Computed values

TM run on tantalum niobium boride TaNbB3 (Amm2), +1.5% uniaxial strain along [010] finished: average DOS within approximately ±0.2 eV of the Fermi level = 0.270 states/eV per atom
WC run on Sr2NaLaIr intermetallic (P4/mmm) finished: average DOS within approximately ±0.2 eV of the Fermi level = 0.618 states/eV per atom
LAK run on NiAuPd3In intermetallic (P-6m2) (remark: doubtful: the average over energy may be far from the value at the Fermi level itself, and can even change the other way) finished: average DOS within approximately ±0.2 eV of the Fermi level = 0.367 states/eV per atom
HSE06 hybrid DFT run on cadmium palladium arsenide CdPd5As (P4/mmm) finished: average DOS within approximately ±0.2 eV of the Fermi level = 0.244 states/eV per atom
SCAN+rVV10 run on aluminum lead phosphide AlPbP (P3m1) finished: average DOS within approximately ±0.2 eV of the Fermi level = 0.422 states/eV per atom
r²SCAN+SOC run on ScAuIn intermetallic (P63/mmc), (11-20) facet, 9.5 Å film finished: average DOS within approximately ±0.2 eV of the Fermi level = 0.685 states/eV per atom
HSE06 hybrid DFT run on Ti4Al3 intermetallic (I4/mmm) finished: average DOS within approximately ±0.2 eV of the Fermi level = 0.824 states/eV per atom
DFT-LDA run on indium yttrium oxide InYO2 (R-3m) finished: average DOS within approximately ±0.2 eV of the Fermi level = 0.203 states/eV per atom, average band velocity magnitude at E_F = 5.421 10⁵ m/s
r2SCAN meta-GGA run on YB2C2 (I4/mcm), on the lattice of CaB2C2 finished: average DOS within approximately ±0.2 eV of the Fermi level = 0.158 states/eV per atom
DFT (PBEsol) run on Ca3Ag2Ga intermetallic (P4/mmm), -1% biaxial strain in the (100) plane finished: average DOS within approximately ±0.2 eV of the Fermi level = 0.610 states/eV per atom, E_strain = 1.352 meV atom⁻¹, mean biaxial stress (tension positive) = -0.830 GPa
r2SCAN meta-GGA run on AuAgSn intermetallic (P4/nmm) finished: average DOS within approximately ±0.2 eV of the Fermi level = 0.325 states/eV per atom, direction-averaged Drude plasma frequency = 7.632 eV, Drude plasma frequency for light polarized in the basal plane = 8.034 eV, c-axis unscreened plasma energy = 6.757 eV, ρ_0λ averaged over transport directions = 10.18 10⁻¹⁶ Ω m², basal-plane resistivity scaling figure of merit (ρ_0λ) = 9.215 10⁻¹⁶ Ω m²
r²SCAN+SOC run on TaIr2Ga (I4/mmm) finished: average DOS within approximately ±0.2 eV of the Fermi level = 0.159 states/eV per atom, average band velocity magnitude at E_F = 4.871 10⁵ m/s
BEEF-vdW run on Ti2Pd3Ag intermetallic (P4mm), on the lattice of Hf2Pd3Ag finished: average DOS within approximately ±0.2 eV of the Fermi level = 0.573 states/eV per atom
GAM run on silver indium tin antimonide Ag4InSn2Sb (I4/mmm) finished: average DOS within approximately ±0.2 eV of the Fermi level = 0.578 states/eV per atom
TM run on MgNiCuZn intermetallic (F-43m), at 10 GPa finished: average DOS within approximately ±0.2 eV of the Fermi level = 0.394 states/eV per atom, average band velocity magnitude at E_F = 8.071 10⁵ m/s
optB88-vdW run on L21 TaNi2Al finished: average DOS within approximately ±0.2 eV of the Fermi level = 0.585 states/eV per atom, average band velocity magnitude at E_F = 3.530 10⁵ m/s
DFT (PBEsol) run on Nb3Ru4Ag (I4/mmm) finished: average DOS within approximately ±0.2 eV of the Fermi level = 0.379 states/eV per atom, G_VRH = 94.69 GPa, isotropic Young's modulus in the Voigt–Reuss–Hill (VRH) scheme = 251.7 GPa, elastic stiffness coefficient c11 = 392.5 GPa, elastic stiffness coefficient c12 = 159.6 GPa, elastic stiffness coefficient c13 = 192.3 GPa
optB86b-vdW run on TaRh intermetallic (P2/m) finished: average DOS within approximately ±0.2 eV of the Fermi level = 0.943 states/eV per atom
r²SCAN+rVV10 run on niobium gallium carbide Nb4GaC2 (R-3m) finished: average DOS within approximately ±0.2 eV of the Fermi level = 0.399 states/eV per atom
vdW-DF-cx run on scandium bismuth telluride Sc4BiTe4 (C2/m) finished: average DOS within approximately ±0.2 eV of the Fermi level = 0.374 states/eV per atom
SG4 run on Ca2Pd2GaSn3 intermetallic (Cm), at 0.5 GPa finished: average DOS within approximately ±0.2 eV of the Fermi level = 0.368 states/eV per atom
PBEsol+D3(BJ) run on Cu3AsS2Se2 (Fmm2) finished: average DOS within approximately ±0.2 eV of the Fermi level = 0.227 states/eV per atom
DFT (PBEsol) run on Ni2PtAl3 intermetallic (P3m1) finished: average DOS within approximately ±0.2 eV of the Fermi level = 0.500 states/eV per atom
vdW-DF3-opt2 run on Ag4Cu3Al (I4/mmm), +3.6% uniaxial strain along [001] finished: average DOS within approximately ±0.2 eV of the Fermi level = 0.287 states/eV per atom